With r2SCAN with spin–orbit coupling, we obtain for negative charge carriers (e⁻) in orthorhombic Ag2AuPS4 (space group Fmm2, orthorhombic) a Seebeck coefficient S at T = 900 K and doping concentration 1e+18 cm⁻³ of -551 uV/K, a Seebeck coefficient S at T = 900 K and doping concentration 1e+19 cm⁻³ of -358 uV/K, a Seebeck coefficient S at T = 900 K and doping concentration 1e+20 cm⁻³ of -204 uV/K and a Seebeck coefficient S at T = 900 K and doping concentration 1e+21 cm⁻³ of -98 uV/K.

Calculations on negative charge carriers (e⁻) in monoclinic Ba3WO6 (tribarium tungstate) (space group C2/m, monoclinic) with HSE06 with spin–orbit coupling yield a Seebeck coefficient S at T = 900 K and doping concentration 1e+18 cm⁻³ of -675 uV/K, a Seebeck coefficient S at T = 900 K and doping concentration 1e+19 cm⁻³ of -478 uV/K, a Seebeck coefficient S at T = 900 K and doping concentration 1e+20 cm⁻³ of -288 uV/K and a Seebeck coefficient S at T = 900 K and doping concentration 1e+21 cm⁻³ of -131 uV/K.

With r2SCAN with spin–orbit coupling, we obtain for negative charge carriers (e⁻) in rhombohedral Sr3Y(BO3)3 (BOYS) (space group R-3, rhombohedral) a Seebeck coefficient S at T = 900 K and doping concentration 1e+18 cm⁻³ of -564 uV/K, a Seebeck coefficient S at T = 900 K and doping concentration 1e+19 cm⁻³ of -367 uV/K, a Seebeck coefficient S at T = 900 K and doping concentration 1e+20 cm⁻³ of -180 uV/K and a Seebeck coefficient S at T = 900 K and doping concentration 1e+21 cm⁻³ of -49 uV/K.

Calculations on negative charge carriers (e⁻) in orthorhombic InAl4Sb5 (space group Imm2, orthorhombic) with r2SCAN with spin–orbit coupling yield a Seebeck coefficient S at T = 900 K and doping concentration 1e+18 cm⁻³ of -690 uV/K, a Seebeck coefficient S at T = 900 K and doping concentration 1e+19 cm⁻³ of -498 uV/K, a Seebeck coefficient S at T = 900 K and doping concentration 1e+20 cm⁻³ of -304 uV/K and a Seebeck coefficient S at T = 900 K and doping concentration 1e+21 cm⁻³ of -129 uV/K.